First-principles data

compound & symmetry & functional & result \\
\hline
tetragonal LiFeS2 & I-42d, #122 & r2SCAN meta-GGA & cell volume V (16 atoms) 315.5 Å³; volume per atom 19.72 Å³ \\
tetragonal Ga2SbS4 & I4/m, #87 & DFT-LDA & volume of the conventional unit cell (Z = 2) 301.5 Å³ \\
monoclinic TiGe3Si8N16 & Pm, #6 & HSE06 hybrid DFT & cell volume (Z = 1) 310.5 Å³ \\
Al2GeS & I-42d & SG4 & unit-cell volume (16 atoms) 345.2 Å³ \\
Ti3VB4 & Cm & DFT (PBEsol) & cell volume 159.9 Å³; number of formula units Z 2 \\
rhombohedral Li2MgBeN2 & R3m, #160 & PET-OMat-S (machine-learned potential) & conventional cell volume (hexagonal axes) 158.8 Å³; number of formula units Z 3 \\
hexagonal Sc4GaC2Pb & P-6m2, #187 & BEEF-vdW & cell volume V (8 atoms) 146.7 Å³; volume per atom 18.33 Å³ \\
rhombohedral Be2Ti3N4 & R-3m, #166 & DFT (PBE) & volume of the unit cell (hexagonal axes) 236.0 Å³; number of formula units Z 3 \\
monoclinic PtPdSe4 & P21/c, #14 & rev-vdW-DF2 & cell volume 266.9 Å³; number of formula units Z 2 \\
trigonal TlInPo & P3m1, #156 & r²SCAN+rVV10 & volume of the conventional unit cell 101.9 Å³; number of atoms in the cell 3 \\
hexagonal MnCoGe & - & SevenNet-l3i5 (machine-learned potential) & unit cell volume 73.81 Å³; number of formula units Z 2; volume per atom 12.30 Å³ \\
triclinic W2Mo4AlGa & P1, #1 & SevenNet-0 (machine-learned potential) & cell volume V (24 atoms) 372.0 Å³; volume per atom 15.50 Å³ \\
CaCrO3 & Pnma & DFT (PBE) & volume of the conventional unit cell (20 atoms) 212.2 Å³ \\
In3Na5O4 & I4/mmm & PBE+D4 & cell volume V (24 atoms) 419.3 Å³ \\
orthorhombic Sc4BS3 & Cmmm, #65 & r2SCAN meta-GGA & unit-cell volume 274.9 Å³; number of formula units Z 2; volume per atom 17.18 Å³ \\
La3Tl3S3TeSe2 & Cm & HSE06 hybrid DFT & unit-cell volume (24 atoms) 769.6 Å³; volume per atom 32.07 Å³ \\